At the DFT (r2SCAN) level, MnNiRuGe (F$\bar{4}$3m, cubic) shows a mean Bader charge (Mn) of 0.74 e, a mean Bader charge (Ni) of -0.14 e, a mean Bader charge (Ru) of -0.69 e and a mean Bader charge (Ge) of 0.09 e.

According to r2SCAN+rVV10, Ba$_2$SiTe$_5$ (Pnma, orthorhombic) has a mean Bader charge (Ba) of 1.40 e, a mean Bader charge (Si) of 0.81 e and a mean Bader charge (Te) of -0.72 e.

According to DFT (r2SCAN), Sr$_2$Cu$_4$AlSi (P$\bar{3}$m1, trigonal) has a mean Bader charge (Sr) of 1.35 e, a mean Bader charge (Cu) of -0.84 e, a mean Bader charge (Al) of 1.25 e and a mean Bader charge (Si) of -0.58 e.

At the r2SCAN+U level, Ca$_3$V$_2$Si$_4$O$_{14}$ (C2/c, monoclinic) shows a mean Bader charge (Ca) of 1.65 e, a mean Bader charge (V) of 1.95 e, a mean Bader charge (Si) of 3.31 e and a mean Bader charge (O) of -1.58 e.